Task: estimate the DFT (PBE) result for HfWO4 in Pmn21.
Answer: unit cell volume (Z = 2) 146.3 Å³

Q: What does DFT (PBEsol) give for CoIrSb2O8 in P-1?
A: The unit cell volume (Z = 1) is 134.2 Å³ and the volume per atom is 11.18 Å³.